We ran DFT (r2SCAN) on orthorhombic Ti-Pt-Al compound TiPt₄Al [Cmmm] and found that its distance from Pt to its farthest first-shell neighbor is 3.012 Å.